DFT results

We ran r2SCAN on Dion–Jacobson layered perovskite CsBa₂Nb₃O₁₀ and found that its magnetic moment is 0.00 μB/formula unit. We ran rev-vdW-DF2 on MnSSe [P2/m] (remark: another spin order may be lower) and found that its magnetic moment is 2.71 μB/formula unit. We ran r2SCANh on BaMg6Al6Ti2O20 [R-3] and found that its magnetic moment is 0.00 μB/formula unit. We ran r2SCAN on Ba4Fe2Se4I5 [I4/m] and found that its magnetic moment is 0.00 μB/formula unit. When K₃AsTeS₃ [Pnma] is calculated with HSE06, the magnetic moment is 0.00 μB/formula unit. We ran r2SCAN on Rb₂K₃AuAs₂ [P6₃/mmc] and found that its magnetic moment is 0.00 μB/formula unit. When ScTiCo₄Al₂ [P4/mmm] is calculated with WC, the magnetic moment is 0.43 μB/formula unit. When KNb(CN)3 [P-3m1] is calculated with r2SCAN, the magnetic moment is 0.00 μB/formula unit. When CdOI₂ [P3] is calculated with r2SCAN+rVV10, the magnetic moment is 0.00 μB/formula unit. We ran LDA on Ge2VSbTe5 [P3m1] (remark: another spin order may be lower) and found that its magnetic moment is 2.04 μB/formula unit. When AuInTe₂ [P4₂/mbc] is calculated with r2SCAN+rVV10, the magnetic moment is 0.00 μB/formula unit. We ran r2SCAN+rVV10 on CaAg2SiSe4 [I222] and found that its magnetic moment is 0.00 μB/formula unit. When CoIr₅ [P4/mmm] is calculated with PBEsol (remark: another spin order may be lower), the magnetic moment is 1.42 μB/formula unit. When TiRh₂Fe [C2/m] is calculated with BLYP (remark: another spin order may be lower), the magnetic moment is 2.39 μB/formula unit. We ran PBE on VWSe₄ [P6̄m2] and found that its magnetic moment is 0.86 μB/formula unit. We ran TASK on La₂Mn₂O₃Se₂ [I4/mmm] and found that its magnetic moment is 0.00 μB/formula unit. We ran AM05 on VSnO₄ [Cmmm] and found that its magnetic moment is 1.00 μB/formula unit. When Ba₂RuInO₆ [Fm3̄m] is calculated with r2SCAN+D3(BJ)-ATM (remark: not the ground state), the magnetic moment is 3.0 μB/formula unit. We ran r2SCAN on MgZrO₃ [P2₁/c] and found that its magnetic moment is 0.00 μB/formula unit. When Ni5H4 [R-3m] is calculated with r2SCAN, the magnetic moment is 0.00 μB/formula unit. We ran r2SCAN on Hg₃Ga₂S₆ [P2₁] and found that its magnetic moment is 0.00 μB/formula unit. We ran r2SCAN on KInSn2 [C2221] and found that its magnetic moment is 0.00 μB/formula unit. When V₃Ga₄ [P4/nmm] is calculated with r2SCAN, the magnetic moment is 0.1 μB/formula unit. We ran r2SCAN on CaGdO(BO3) [Pnma] and found that its magnetic moment is 0.00 μB/formula unit.